Simulation summary

SnIrS [P2_1/c, #14] was studied in r2SCAN meta-GGA, where its E_above_hull equals 110 meV per atom, its E_coh equals 4.85 eV atom⁻¹, its crystallographic density D_x equals 9.98 g cm⁻³ and its heat of formation with spin-orbit effects included equals -0.393 eV atom⁻¹.

FrLiCdO2 [C2/m, #12] was studied in r2SCAN meta-GGA, where its E_above_hull equals 0.0 meV per atom, its crystallographic density D_x equals 6.86 g cm⁻³ and its heat of formation with spin-orbit effects included equals -1.427 eV atom⁻¹.

SrLaAuSeS2 [Cmcm, #63] was studied in r2SCAN+rVV10, where its E_above_hull equals 104 meV per atom, its E_coh equals 4.93 eV atom⁻¹, its crystallographic density D_x equals 6.14 g cm⁻³ and its heat of formation with spin-orbit effects included equals -1.792 eV atom⁻¹.

Within r2SCAN+rVV10, GeTe2F12 [Pnnm, #58] is found to have an E_above_hull of 0.0 meV per atom, an E_coh of 3.72 eV atom⁻¹, a crystallographic density D_x of 3.98 g cm⁻³ and a heat of formation with spin-orbit effects included of -2.393 eV atom⁻¹.